Calculated properties

* SnHgPbTe3 in R3m: r2SCAN+rVV10 net magnetic moment 0.00 μB per formula unit
* NiCuLa4O8 in C2/m: r2SCAN+U total spin moment per formula unit 0.00 μB
* CsSbS2 in P2_1/c: HSE06+D3 net moment per formula unit 0.00 μB
* CuMnYSb2 in I-4m2: PBEsol (remark: not the ground state) total moment μ_tot 3.33 μB per formula unit
* CuCeOS in P4/nmm: HSE06 total magnetic moment 1.0 μB per formula unit
* ZnMn3B4 in Pmmm: r²SCAN total magnetic moment per formula unit 0.00 μB
* PdMnF4 in R-3: r2SCAN+U net magnetic moment 0.00 μB/formula unit
* Cd2MnZnS4 in Cm: HSEsol (remark: another spin order may be lower) magnetic moment 5.00 μB/formula unit
* Al2SrGeO6 in C2/c: r²SCAN net moment per formula unit 0.00 μB
* V4MgO8 in Imm2: HSE06 net moment per formula unit 0.00 μB
* IrAgK2Cl6 in P-3m1: r2SCAN+rVV10 magnetic moment 0.00 μB per formula unit
* LaAgC2O6 in R3: r²SCAN total moment μ_tot 0.00 μB per formula unit
* MnNa2Se2 in Ibam: r²SCAN net magnetic moment 0.00 μB per formula unit
* Ru3MnNb4 in P4/mmm: r²SCAN total magnetic moment 0.00 μB per formula unit
* WHfEuLiO6 in F-43m: PBEsol (remark: another spin order may be lower) net moment 6.85 μB/formula unit
* anti-Ruddlesden–Popper Ca4As2O: r²SCAN magnetic moment 0.00 μB/formula unit
* Al2Fe3Si4 in Cmcm: vdW-DF2 total spin moment 0.00 μB/formula unit
* CuZnO2 in P-4m2: LDA total moment μ_tot 0.75 μB per formula unit
* Zn9CuNi12RbSb2 in P4/mmm: r²SCAN magnetic moment 0.00 μB/formula unit
* Ag3V in Pm-3m: r2SCAN+rVV10 (remark: another spin order may be lower) total magnetic moment per formula unit 3.75 μB
* FeSc3N in Pm-3m: MS2 (remark: another spin order may be lower) magnetic moment 0.82 μB/formula unit
* PuCaRbCl6 in P-31c: r2SCAN+rVV10 net moment 5.00 μB/formula unit
* tetraindium triselenide in Pnnm: r2SCAN+rVV10 total moment μ_tot 0.00 μB per formula unit
* Ge2SeS2 in Cc: r2SCAN+rVV10 magnetic moment per formula unit 0.00 μB
* Fe4RuNb in F-43m: TM total spin moment 7.10 μB per formula unit
* Rh2RuB2 in R3m: PBE net magnetic moment 0.00 μB per formula unit
* OsFeCa2O6 in Cm: r2SCAN+U net moment 0.00 μB/formula unit
* Sc3SiB5 in P-62m: r2SCAN+rVV10 magnetic moment per formula unit 0.00 μB
* 2H-gallium antimonide: HSE06 magnetic moment 0.00 μB/formula unit
* VCr2C in Cmcm: r²SCAN net moment 0.00 μB/formula unit
* ZnSbCl7 in C2: r2SCAN+rVV10 total spin moment 0.00 μB/formula unit
* Tc3NbHf2 in P4/mmm: r²SCAN total magnetic moment per formula unit 0.00 μB